DFT results

- Hf-Ni-Cu-Ga compound Hf2Ni3CuGa2 [P3m1]: PBEsol unit cell volume (Z = 1) 112.8 Å³, volume per atom 14.10 Å³
- In3Al2AsSb4 [Imm2]: PBEsol cell volume 620.4 Å³, number of atoms in the cell 20